Simulation summary

Within a learned potential, harmonic, at constant volume, on a structure that the potential relaxed and DFT didn't, Y3Ir [Pnma] is found to have a MLIP harmonic CV(298 K) of 96.8 J/(mol K).